First-principles data

* KTbS2 in R-3m: r2SCAN meta-GGA conventional cell volume (hexagonal axes, Z = 3) 312.8 Å³
* RbNbO3 (rubidium niobate) in P-1: r2SCAN meta-GGA cell volume (Z = 4) 349.4 Å³, volume per atom 17.47 Å³